compound & symmetry & method & cell volume V (hexagonal axes) [Å³] & number of atoms in the cell & volume per atom [Å³] \\
\hline
MgTl$_{2}$S$_{4}$ & R$\bar{3}$m & r2SCAN+D3(BJ) & 516.3 & 21 & 24.59 \\